First-principles data

r2SCAN+U predicts that SrFe$_2$S$_4$O$_{12}$ (P2/m, monoclinic) has a Sr root mean square displacement (1D RMSD) at 0 K of 0.044 Å, a Fe root mean square displacement (1D RMSD) at 0 K of 0.042 Å, a S root mean square displacement (1D RMSD) at 0 K of 0.045 Å and an O root mean square displacement (1D RMSD) at 0 K of 0.063 Å.
a dielectric-dependent hybrid + SOC gives Sr0.5Pb0.5Hf0.5Ti0.5O3/LaScO3 on KTaO3(001) a VBO (first layer relative to the second layer) of 0.807 eV, a calculated band gap of the first layer of 3.473 eV and a calculated band gap of the second layer of 6.200 eV.